formula  symmetry  functional  remark  result
tetragonal Sn<sub>3</sub>PbO<sub>8</sub>  No. 113  r²SCAN  -  magnetic moment per formula unit 0.00 μB
orthorhombic NbNiBa<sub>4</sub>O<sub>8</sub>  No. 65  r²SCAN  another spin order may be lower  magnetic moment 0.99 μB per formula unit
rhombohedral ThLuO<sub>3</sub>F  No. 166  r²SCAN  -  net magnetic moment 0.00 μB per formula unit
monoclinic ZnCuThBaSi<sub>2</sub>  No. 11  r²SCAN  -  magnetic moment per formula unit 0.00 μB
tetragonal Pt<sub>3</sub>RhSr<sub>2</sub>Ge<sub>4</sub>  No. 115  r²SCAN  -  magnetic moment 0.28 μB per formula unit
tetragonal Nb<sub>2</sub>La<sub>3</sub>Ge<sub>2</sub>  No. 129  r²SCAN  the magnetic order is undecided  magnetic moment per formula unit 1.29 μB
tetragonal Ir<sub>3</sub>FeMn<sub>6</sub>  No. 109  r²SCAN  -  total spin moment 0.00 μB per formula unit
monoclinic HfLuLiTe<sub>4</sub>  No. 10  r²SCAN  -  net magnetic moment 0.00 μB per formula unit
InTi<sub>2</sub>N MAX phase  -  r2SCAN+rVV10  -  net magnetic moment 0.00 μB per formula unit
rhombohedral LaGdO<sub>3</sub> (lanthanum gadolinium oxide)  No. 161  r²SCAN  -  net moment per formula unit 0.00 μB
orthorhombic AgNO<sub>2</sub> (silver nitrite)  No. 44  HSE06+D3  -  total magnetic moment 0.00 μB per formula unit
monoclinic Fe<sub>2</sub>CaSiO<sub>6</sub>  No. 5  r2SCAN+U  -  total magnetic moment per formula unit 0.00 μB
trigonal SnCs<sub>2</sub>As<sub>2</sub>S<sub>6</sub>  No. 164  r2SCAN+rVV10  -  magnetic moment 0.00 μB per formula unit
YbAs  Fm-3m  LDA  -  net magnetic moment 0.00 μB/formula unit
tetragonal Y<sub>2</sub>Eu<sub>2</sub>ON<sub>3</sub>  No. 123  r²SCAN  -  magnetic moment per formula unit 13.00 μB
monoclinic ThCu<sub>2</sub>Ba<sub>2</sub>S<sub>5</sub>  No. 12  r2SCANh  -  total magnetic moment 0.00 μB/formula unit
rhombohedral BiSb<sub>3</sub>Te<sub>3</sub>  No. 166  r2SCAN+D4  -  magnetic moment per formula unit 0.00 μB
cubic IrNi<sub>3</sub>  No. 221  r²SCAN  -  total magnetic moment per formula unit 3.31 μB
hexagonal Y<sub>4</sub>CaGe<sub>3</sub>O<sub>13</sub>  No. 173  r²SCAN  -  total magnetic moment per formula unit 0.00 μB
Sc4B3Bi  Pcca  r²SCAN  the magnetic order is undecided  net magnetic moment per formula unit 0.60 μB
trigonal Ga<sub>2</sub>Ni<sub>3</sub>Ge  No. 164  r²SCAN  -  total magnetic moment 0.00 μB/formula unit
CdI2-type TiCl2  P-3m1  revPBE+D3  in its own antiferromagnetic order  magnetic moment 0.00 μB per formula unit
orthorhombic InNa<sub>3</sub>As<sub>2</sub>  No. 72  r2SCAN+rVV10  -  magnetic moment per formula unit 0.00 μB
LiMg2AlO4  Cmmm  r²SCAN  -  net moment 0.00 μB per formula unit
hexagonal Mo<sub>2</sub>SeS<sub>3</sub>  No. 194  r2SCAN+rVV10  -  total magnetic moment 0.00 μB/formula unit
Ca5InGe9O24  Cm  HSE06  -  total magnetic moment 0.00 μB per formula unit
YTc2  Fd-3m  r²SCAN  -  total magnetic moment 0.00 μB/formula unit
orthorhombic CeLiRbO<sub>3</sub>  No. 63  r²SCAN  -  net moment 0.00 μB/formula unit
tetragonal ZnRh<sub>3</sub>Fe<sub>2</sub>  No. 123  r²SCAN  -  total magnetic moment 9.23 μB/formula unit
B2O3  Cmcm  r2SCAN+rVV10  -  total spin moment 0.00 μB per formula unit
monoclinic BiRbO<sub>2</sub>  No. 15  HSE06+D3  -  magnetic moment per formula unit 0.00 μB
monoclinic Cr<sub>2</sub>Y<sub>2</sub>S<sub>5</sub>  No. 13  r2SCAN+rVV10  -  magnetic moment 0.00 μB per formula unit